rigid-ion Morse (force field) run on BaSr2Ti3O9 (Cmmm, #65) finished: minimum optical phonon frequency ω_min at the Γ point (imaginary modes negative) = 94.38 cm^-1
PBEsol run on zinc-blende ZnSe (F-43m), -1% biaxial strain in the (111) plane finished: minimum optical phonon frequency ω_min at the Γ point (imaginary modes negative) = 213.7 cm^-1